Q: What does r2SCAN+rVV10 give for RbAlP (space group #12)?
A: The total magnetic moment is 0.00 μB/formula unit.

Task: estimate the r2SCAN+rVV10 result for Cd2P2Se6 (space group R-3).
Answer: total magnetic moment 0.00 μB/formula unit

Q: What does r2SCAN+SOC give for MoFe4Au (space group #216) (remark: doubtful: the result may owe much to the strain of another method's geometry; another spin order may be lower)?
A: The total magnetic moment is 7.43 μB/formula unit.

Q: What does r²SCAN give for CrRu6Al5 (space group #65)?
A: The total magnetic moment is 0.00 μB/formula unit.

Task: estimate the r²SCAN result for PaFeSb (space group #216).
Answer: total magnetic moment 0.00 μB/formula unit

Q: What does r²SCAN give for LiSr2Mn2Sb4 (space group #99)?
A: The total magnetic moment is 0.00 μB/formula unit.

Task: estimate the r²SCAN result for Sc2Ag2Al (space group #65).
Answer: total magnetic moment 0.49 μB/formula unit

Q: What does r2SCAN+rVV10 give for cubic CsK2Sb?
A: The total magnetic moment is 0.00 μB/formula unit.

Task: estimate the r²SCAN result for BaTh2PN5 (space group I4/mcm).
Answer: total magnetic moment 0.00 μB/formula unit

Task: estimate the DFT-LDA result for Ni2SiP3 (space group #148).
Answer: total magnetic moment 0.00 μB/formula unit

Q: What does r²SCAN give for RbMn3Cr2S8 (space group C2/m) (remark: another spin order may be lower)?
A: The total magnetic moment is 17.31 μB/formula unit.

Q: What does r²SCAN give for B2 ScAu?
A: The total magnetic moment is 0.00 μB/formula unit.

Task: estimate the r2SCAN+U+rVV10 result for MnH2F6 (space group #15).
Answer: total magnetic moment 3.00 μB/formula unit

Task: estimate the r2SCAN+U result for Rb2TlNpCl6 (space group P21/c).
Answer: total magnetic moment 4.0 μB/formula unit

Q: What does r²SCAN give for K2TlVO4 (space group #37)?
A: The total magnetic moment is 0.00 μB/formula unit.

Q: What does GGA-PBEsol give for Bi2Os2O7 (space group #227)?
A: The total magnetic moment is 0.00 μB/formula unit.